Computed values

orthorhombic InAl2P3(010) surface (Cmc21) by r²SCAN => surface energy 0.82 J/m2
monoclinic Sr2Ag (C2/m) by r²SCAN => energy above hull 7 meV/atom, cohesive energy 2.34 eV/atom, states at Fermi level 0.77 per eV per atom, density 3.93 g/cm³